| crystal | space group | case | measured | method | result |
|---|---|---|---|---|---|
| O4SiZn2-III | Pnma, No. 62 | under +4.5% shear between [001] and [010] | unstrained O4SiZn2 (willemite, R-3): band gap = 5.4 eV | DFT-HSE06 | calculated minimum direct band gap 4.643 eV; strain energy per atom 3.565 meV per atom; σ_shear 2.018 GPa |
| BaGa5Pt3 | Cmcm, No. 63 | - | - | DFT-r2SCAN | lightness in the CIE L*a*b* color space 78; a* 7; CIE 1976 b* coordinate 9; C*_ab 11 |